Calculated properties

Task: estimate the HISS result for chalcopyrite CuAlS₂ (-1.5% biaxial strain in the (110) plane).
Answer: lowest zone-center optical phonon frequency (negative if imaginary) 81.49 cm^-1